First-principles data

Calculations on nickel boride (Ni₃B) (space group Pnma) with r²SCAN+D4 yield a unit cell volume of 145.0 Å³ and a number of atoms in the cell of 16.